First-principles data

Cs2PdPu3O12 in C2/m
functional: r²SCAN shifted to the HSE06 gap
long-wavelength limit of the optical refractive index n∞: 2.66
high-frequency dielectric constant ε∞: 7.06
optical constant n at 589 nm: 2.55
zero-frequency electronic birefringence Δn(0): 0.589
birefringence at a wavelength of 589 nm: 0.297
E_onset (direct absorption, α = 1/μm): 1.37 eV

CsRb₂Na₂SiP₃ in Cmce, (001) slab
functional: r2SCAN
γ_surf: 0.11 J/m²

RhPtZnGa in F-43m
functional: r2SCAN
density of states at the Fermi level with spin-orbit coupling: 0.60 per eV per atom

Y₂Br₅ in P2₁/m
functional: r²SCAN+rVV10 shifted to the HSE06 gap
calculated E_onset − Eg: 0.14 eV
E_onset (direct absorption, α = 10/μm): 1.92 eV
direct absorption coefficient at 589 nm: 3.8 per μm
ideal PCE at 0.5 μm absorber thickness (direct transitions only): 27.3 %

WPd₂Ag in P4/mmm, pressurized to 16 GPa
functional: PBEsol+DMFT
calculated band-gap energy: 0.00 eV

La₂Si₂O₇(011)/AlAs(110) interface
functional: r²SCAN+rVV10
work of separation: 0.848 J/m²
shortest film–substrate distance: 1.80 angstrom
interface dipole barrier: -1.12 eV

MgCd₅S₆ in Cm, biaxially strained by -3.6% in the (010) plane
functional: r2SCAN
wavenumber of the lowest-lying optical phonon at the Brillouin zone centre (negative if imaginary): 39.58 cm⁻¹
direction-averaged optical dielectric constant: 5.162
direction-averaged n(0): 2.272

BaC2O4 in P-1, (100) surface, ending in Ba over 2 O, from the bulk band edges
functional: HSE06
VBM depth below vacuum: 6.53 eV

Ba₂TeSe₂ in I4/mmm, hole carriers
functional: HSE06+SOC
S (900 K, doping 1e+18 cm⁻³): 723 μV/K
S (900 K, doping 1e+19 cm⁻³): 525 μV/K
S (900 K, doping 1e+20 cm⁻³): 328 μV/K
S (900 K, doping 1e+21 cm⁻³): 136 μV/K

CaY₄Bi₅ in Immm, (011) slab, Bi termination above Y, Bi, Y, Bi, Y, Bi and Y and, on the other side, Ca termination above Bi
functional: r²SCAN+rVV10
average surface energy of the two slab faces: 0.89 J/m²
mean direction-averaged surface stress (tensile positive): 0.4 N/m

Ag5AsSe6 in C2/m
functional: r2SCAN
Ag-4d N(EF) per eV per Ag atom: 0.23
As-4s N(EF) per eV per As atom: 0.22
As-4p N(EF) per eV per As atom: 0.10
Se-4p N(EF) per eV per Se atom: 0.73

Sr₂CuO₂Cl in R-3m
functional: r2SCAN
Fröhlich coupling constant α for electrons: 2.51
Eb (electron polaron): 93 meV
polaronic electron mass: 1.1 m₀
Fröhlich α (holes): 13.6
mean LO phonon frequency ωLO: 36 meV

NbCo₄Al₃ in P4/mmm
functional: r2SCAN
near-Fermi-level density of states (DOS, window half-width ≈ 0.2 eV): 0.365 states/eV per atom

PtGaTaO₆ in P4₂nm
functional: r2SCAN
average Bader volume per Pt atom: 12.3 Å3
average Bader volume per Ga atom: 7.0 Å3
average Bader volume per Ta atom: 9.0 Å3
average Bader volume per O atom: 11.6 Å3

KPbPaS₄ in Imma
functional: r²SCAN+rVV10 shifted to the HSE06 gap
calculated E_onset − Eg: 0.33 eV
E_onset (direct absorption, α = 10/μm): 3.11 eV
direct absorption coefficient at 589 nm: 0.00 per μm
ideal PCE at 0.5 μm absorber thickness (direct transitions only): 5.9 %

NbPt in P4/nmm
functional: r2SCAN
V/N: 16.8 Å³ per atom